First-principles data

Au5InBi (P4/mmm) / DFT (r2SCAN) / nearest-neighbour spacing d(Au–Au) 2.92 Å / distance between the nearest gold and indium atoms 2.92 Å / distance between the nearest gold and bismuth atoms 3.01 Å
Au3Rb9O2 (No. 164) / DFT (r2SCAN) / N(E_F) with SOC 0.44 per eV per atom
SrAs2O4 (No. 12) / r2SCAN+rVV10 / average volume of strontium atoms by Bader partitioning 16.8 Å³ / average volume of arsenic atoms by Bader partitioning 20.0 Å³ / average volume of oxygen atoms by Bader partitioning 15.1 Å³
CsK2AuO (P4/mmm) / r2SCAN+rVV10 / distance between the nearest potassium and oxygen atoms 2.60 Å / distance between the nearest cesium and oxygen atoms 2.87 Å / distance between the nearest cesium and gold atoms 3.68 Å
Au2Ir2La5 (No. 64) / DFT (r2SCAN) / ⟨q_Bader⟩(La) 1.36 e / ⟨q_Bader⟩(Ir) -1.88 e / ⟨q_Bader⟩(Au) -1.52 e
IrMgSr2O6 (No. 225) / DFT (r2SCAN) / magnetic moment 0.00 μ_B/atom
MnCoMg6O8 (No. 123) / r2SCAN+U / distance between the nearest cobalt and oxygen atoms 2.08 Å / distance between the nearest magnesium and oxygen atoms 2.10 Å / distance between the nearest manganese and oxygen atoms 2.12 Å
BeCuRbTe2 (No. 67) / r2SCAN+rVV10 / magnetic moment 0.00 μ_B/atom